DFT results

[r²SCAN] tetragonal ScPt₆Sn (P4/mmm): conventional cell volume = 128.2 Å³, number of atoms in the cell = 8
[optB86b-vdW] SnGeP2 (R3m): conventional cell volume (hexagonal axes) = 326.0 Å³, number of formula units Z = 3, volume per atom = 27.17 Å³
[r²SCAN] tetragonal Na₃CrO₄ (I4̄2m): conventional cell volume (Z = 2) = 232.8 Å³
[LDA] Sr2ZrTiO6 (P4mm): conventional cell volume = 127.4 Å³, number of formula units Z = 1